Simulation summary

At the r2SCAN+U level, NpSnCl$_6$ (space group R$\bar{3}$, no. 148) shows a saturation magnetization of 0.14 T.